* CuAgSnS2Se (P21): PBEsol unit cell volume 270.0 Å³, number of atoms in the cell 12, volume per atom 22.50 Å³
* ZrNiSi2 (Pmn21): PET-OMat-S (machine-learned potential) unit cell volume 115.8 Å³, number of formula units Z 2
* ScNi2P2 (I4/mmm): optPBE-vdW unit cell volume (Z = 2) 133.7 Å³
* Ca2TiPd3As4 (P-4m2): r2SCAN unit cell volume (10 atoms) 192.9 Å³
* CsRbS (P42/mmc): PET-OMAD-S (machine-learned potential) unit cell volume (6 atoms) 242.7 Å³
* NaSrLaBr6 (P-31c): r2SCAN unit cell volume 645.5 Å³, number of atoms in the cell 18, volume per atom 35.86 Å³
* Al2AsP (Cm): PBEsol unit cell volume (16 atoms) 346.4 Å³
* PtCoCu2Al6 (P3m1): MACE-MPA-0 (machine-learned potential) unit cell volume 148.0 Å³, number of formula units Z 1, volume per atom 14.80 Å³